Computed values

| Crystal | Symmetry | Method | Result |
|---|---|---|---|
| NiAgAl | Cmcm | PBEsol | cell volume V 165.3 Å³; number of atoms in the cell 12 |
| TaTi3Bi2P2 | P3m1 | SCAN+rVV10 | unit-cell volume 148.2 Å³; number of formula units Z 1 |